NbWMn2 (P4/mmm), 67% unlike-species pairs, P4/mmm ordering | DFT (r2SCAN) | mean atomic volume 13.7 Å3/atom
Fe2IrPt (P4/mmm) | DFT (r2SCAN) | magnetization M 0.00 μB/atom
Ir2GaAl (P4/mmm) | PBEsol + SOC | a-axis resistivity at 300 K 10 μΩ·cm | c-axis resistivity at 300 K 12 μΩ·cm
KInO2 (P63/mmc), -1% equibiaxial strain in (11-20) | N12 | mean atomic volume 14.2 Å3/atom
La2Cl5 (P21/m) | r2SCAN+rVV10 | rms atomic displacement of lanthanum per Cartesian direction at 0 K 0.038 Å | rms atomic displacement of chlorine per Cartesian direction at 0 K 0.058 Å
MnF2 (Pbcn), Co substituting for Mn, 1 in 8 | DD-RSH-CAM | calculated max. energy gap near E_F 8.279 eV | calculated HOMO-LUMO energy gap ΔE_HL 8.279 eV | total spin magnetic moment of the cell 2 Bohr magnetons | maximum spin magnetic moment on a single atom 4.721 Bohr magnetons [experiment: undoped MnF2 (rutile, P42/mnm): band gap 9.0 eV]
AlCr3VSe8 (R3m) | DFT (r2SCAN) | E_above_hull 18 meV/atom | E_coh per atom 3.87 eV per atom | density 5.13 g cm⁻³
Rh4Pt3 (Imm2) | DFT (r2SCAN) | magnetization M 0.00 μB/atom
K2Co(SeO4)2·6H2O (P21/c) | r2SCAN+U | E_above_hull 0.0 meV/atom | density 2.57 g cm⁻³ [experiment: density 2.51 g/cm³ (monoclinic)]
TbNi10Si2 (P4/nmm) | DFT (r2SCAN) | spectral reflectance R(λ) at 450 nm 60 % | spectral reflectance R(λ) at 550 nm 61 % | spectral reflectance R(λ) at 633 nm 60 % | spectral reflectance R(λ) at 650 nm 61 %
HfPdGa (P-62c) | DFT (r2SCAN) | energy of the highest-frequency phonon mode 29 meV
Y3Zr3TaN8 (R-3m) | DFT (r2SCAN) | ratio of absorption cross-section to particle volume for a small sphere suspended in water at wavelengths of 400 to 700 nm 4.8 μm²/μm³ | ratio of absorption cross-section to particle volume for a small sphere suspended in water at wavelengths of 700 to 1350 nm 28 μm²/μm³